Simulation summary

DFT (PBEsol) run on orthorhombic AlPdAg7 in Imm2 finished: unit cell volume (18 atoms) = 290.9 Å³
r2SCAN meta-GGA run on trigonal Zr2CN in P3m1 finished: unit cell volume (12 atoms) = 151.0 Å³
r2SCAN+rVV10 run on orthorhombic NpRhTlSe3 in Cmcm finished: unit cell volume (24 atoms) = 599.0 Å³
r2SCAN+rVV10 run on CsPbH3 in Pm-3m finished: unit cell volume = 97.45 Å³, number of atoms in the cell = 5
r2SCAN meta-GGA run on rhombohedral Ti3Y5N8 in R-3m finished: unit cell volume (hexagonal axes) = 597.6 Å³, number of atoms in the cell = 48, volume per atom = 12.45 Å³
MACE-MPA-0 (machine-learned potential) run on orthorhombic La3Ge2N3O4 in Immm finished: unit cell volume (Z = 2) = 313.5 Å³
r2SCAN meta-GGA run on tetragonal Ni2TaB2 in I4/mmm finished: unit cell volume (10 atoms) = 95.74 Å³
DFT (PBEsol) run on trigonal Hg4Se3Te in P3m1 finished: unit cell volume = 242.0 Å³, number of formula units Z = 1